DFT results

Ti4GeSi3 (P21/m) / HSE06 / calculated electronic band gap: 0.00 eV
La6Sb2Te3Se (C2/m) / r2SCAN+rVV10 / calculated electronic band gap: 0.00 eV
C7H5NO5 (P-1), ε_biax = +0.8% in the (100) plane / HSE06+D3 / calculated electronic band gap: 3.62 eV
TaNb3Au2 (Amm2) / HSE06 / calculated electronic band gap: 0.00 eV